r2SCAN predicts that Co2PtO5 (space group C2/c) has a cell volume per atom of 9.6 A^3/atom.